DFT results

DFT (r2SCAN) gives Ag2AlGaO4 in Pc, No. 7 a cell volume V of 210.7 Å³, a number of formula units Z of 2 and a volume per atom of 13.17 Å³.